DFT results

Formula & Space group & System & Theory & Remark & Result \\
\hline
rhombohedral Sr$_3$WO$_6$ & R-3 & oxygen self-interstitial (O$_{\mathrm{i}}$), under the most favorable growth conditions for the defect & r2SCAN with HSE06 band edges & - & formation energy with the Fermi level at midgap 1.70 eV \\
Li2ScNpF8 & C2 & - & DFT-HSE06 & - & computed direct band gap 3.55 eV \\
ZrNbGa & P4/nmm & neutral Nb-on-Zr antisite, 24-atom cell, from the pure elements & vdW-DF3-opt2 & doubtful: it includes the strain energy of another functional's geometry & formation enthalpy 0.74 eV \\
orthorhombic RaScF$_5$ & Cmcm & - & r2SCAN shifted to the HSE06 gap & - & n (E ∥ a, λ = 589 nm) 1.58; index of refraction along b at a wavelength of 589 nm 1.60; n (E ∥ c, λ = 589 nm) 1.62 \\
rhombohedral VSiF$_6$ (01-12) & R-3 & outermost layer F, subsurface 2 F, from the bulk band edges & DFT-HSE06 & - & E$_{vac}$ − E$_{VBM}$ 6.47 eV \\
rhombohedral Pb$_3$Sb$_2$S$_4$Te$_2$ & R-3m & - & r2SCAN+rVV10 & - & electron effective mass m* 0.12 m₀ \\
orthorhombic Zr$_5$Bi & Cmmm & - & DFT-r2SCAN & - & ε$_2$^inter(3 eV) 16; ε$_2$^inter(5 eV) 8.9 \\
trigonal Hf$_2$Ta$_3$WC$_6$ & P-3m1 & - & SevenNet-l3i5 (machine-learned potential) & - & lowest optical phonon frequency at Γ (imaginary shown as negative) 48.41 cm^-1 \\
tetragonal CaPdMnGe$_2$ (100) & I-4m2 & t$_{film}$ = 6.2 Å & DFT-r2SCAN & - & DOS within ~0.2 eV of E$_F$ 0.450 states/eV per atom; electron spin polarization in an energy window around E$_F$ 25.91 %; largest local magnetic moment (spin contribution) 3.979 μ_B \\
monoclinic MnTi$_2$O$_5$ & C2/c & - & r2SCAN+U & - & magnitude of C$_Q$(Ti) 9.55 MHz; highest NQR transition frequency for Ti 1.99 MHz \\
monoclinic Mg$_8$RhCu$_2$ & C2/m & - & DFT-r2SCAN & - & ρλ along the worst axis 16.9 ×10⁻¹⁶ Ω m² \\
monoclinic Cd$_2$Si$_2$AsP$_3$ & C2 & cadmium monovacancy (VCd), under the most favorable growth conditions for the defect & r2SCAN with HSE06 band edges & - & defect formation energy at the valence band maximum (q = +2) 2.55 eV; defect formation energy at the valence band maximum (q = +1) 3.28 eV; defect formation energy at the valence band maximum (q = -1) 3.17 eV; defect formation energy at the valence band maximum (q = -2) 3.53 eV \\
CaAs2O6 & P-31m & interstitial As & r2SCAN with HSE06 band edges & - & N$_{unpaired}$ (q = +5) 0.00; N$_{unpaired}$ (q = +3) 0.00; N$_{unpaired}$ (q = +1) 0.00; N$_{unpaired}$ (q = 0) 1; N$_{unpaired}$ (q = -1) 0.00 \\
rhombohedral NiGa$_{12}$O$_{19}$ & R-3 & temperature: 300 & DFT-r2SCAN & without scattering by spins & κ$_L$ along the highest-κ direction at 300 K (r2SCAN, BTE) 8.12 W/mK; r2SCAN-BTE orientationally averaged lattice thermal conductivity at 300 K in the isotopically pure limit 7.63 W/mK; r2SCAN phonon thermal conductivity in the a direction at 300 K from Boltzmann transport theory 7.33 W/mK; κ$_L$ along b at 300 K (r2SCAN, phonon BTE) 7.33 W/mK; lattice contribution to the c-axis thermal conductivity at 300 K from Boltzmann transport theory at the r2SCAN level 8.12 W/mK \\
orthorhombic Ca$_2$PdO$_4$ & Pbam & - & GW (G₀W₀@r2SCAN) & - & computed E$_{gap}$ 2.53 eV \\
monoclinic KCuSbBr$_6$ & C2 & - & r2SCAN+U+rVV10 & - & shortest Cu–Br bond length 2.44 Å; shortest Sb–Br bond length 2.68 Å; shortest K–Br bond length 3.21 Å \\